First-principles data

## Mg3WN3 in Cmcm, (001) surface, 11.1 Å film
r2SCAN results
WF: 3.28 eV

## HfCuGe in Pnma, (013) surface
r2SCAN results
WF: 4.25 eV

## NbRh2Cu in P4/mmm, tetragonal, (001)-oriented surface, NbCu termination above 2 Rh
r2SCAN results
WF: 4.16 eV

## TaBe in Cmcm, orthorhombic, (021)-oriented surface
PBEsol results
WF: 5.02 eV

## Ca6Ag16N in Im-3m, (110) surface, ending in half a plane of Ca over Ca2Ag4N
r2SCAN results
WF: 2.71 eV

## HfPdSb in Pnma, (010) surface, 8.7 Å film
r2SCAN results
WF: 4.16 eV

## Ga2VO4 in Imma, (101) surface, ending in half a plane of V over Ga
r2SCAN results
WF: 4.14 eV

## CoPd3As2 in P-62m, hexagonal, (10-12)-oriented surface, spin polarization neglected
r2SCAN results
WF: 4.70 eV

## TaW2SnS8, Cl incorporated on the S sublattice (ClS) (next to 3 W) in a sheet, substituted fraction x = 1/32
r2SCAN results
remark: doubtful
WF: 5.95 eV

## HoCu4Ag in F-43m, cubic, (100)-oriented surface, a half-occupied layer of Cu termination above Ho
r2SCAN results
WF: 3.70 eV

## CaAuAs in P6_3/mmc, hexagonal, (10-12)-oriented surface, AuAs termination above 2 Ca
r2SCAN results
WF: 3.67 eV

## MnFe2Ge in Fm-3m, cubic, (110)-oriented surface, slab thickness = 7.9 Å
r2SCAN results
remark: doubtful
WF: 4.53 eV

## Sc3Ge7 in Cmmm, (010) surface, ending in half a plane of Ge over Sc
r2SCAN results
WF: 4.77 eV

## Ti2GeSi in Amm2, orthorhombic, (001)-oriented surface, Ti termination above Ge
r2SCAN results
WF: 3.44 eV

## LiCu2Si in Fm-3m, cubic, (110)-oriented surface, slab thickness = 4.0 Å
rMS-RPBEl results
WF: 3.31 eV

## MgRh4 in I4/m, tetragonal, (121)-oriented surface, MgRh4 termination above MgRh4
r2SCAN results
WF: 4.62 eV

## MgZr4N5 in I4/m, tetragonal, (100)-oriented surface
LDA results
WF: 2.58 eV

## Mg2MnRh5B2 in P4/mbm, tetragonal, (001)-oriented surface, Mn (out of Mg2MnB2) termination above 5 Rh
r2SCAN results
WF: 4.19 eV

## Sc6NiTe2 in P-62m, hexagonal, (11-20)-oriented surface, 2 Sc termination above NiTe2
r2SCAN results
WF: 2.95 eV

## RuCuO4, (010) slab, ~9 Å thick ({100} of the parent tetragonal lattice), outermost O replaced by S
HSE06 results
WF: 6.32 eV

## Mn3Fe2Si3 in P6_3/mcm, hexagonal, (0001)-oriented surface, Mn3Si3 termination above 2 Fe
r2SCAN results
WF: 4.38 eV

## Mg2FeIr5B2 in P4/mbm, tetragonal, (310)-oriented surface, Fe2Ir2B2 termination above Mg
r2SCAN results
WF: 4.70 eV

## HfZr2NbN4 in R3m, rhombohedral, (11-20)-oriented surface, slab thickness = 4.8 Å
HSE06 results
WF: 3.21 eV

## Ta2V3Si in P6_3/mmc, hexagonal, (11-20)-oriented surface
r2SCAN results
WF: 3.72 eV